Calculated properties

| Crystal | Space group | experiment | Functional | Formation energy per atom [eV/atom] |
|---|---|---|---|---|
| bismuth telluride | P$\bar{3}$c1 | Bi2Te3 (trigonal, R-3m): formation enthalpy = -0.164 eV/atom | r²SCAN+D4 | -0.26 |
| Au2GeS3 | Cc | - | optB88-vdW | -0.15 |
| NaMoRe2O6 | P-1 | - | r2SCAN | -1.79 |
| HgPt$_5$P | P4/mmm | - | r2SCAN | -0.25 |